Computed values

Q: What does r2SCAN meta-GGA give for LaOsGe3 (space group I4mm)?
A: The atomic volume is 20.2 Å³ per atom.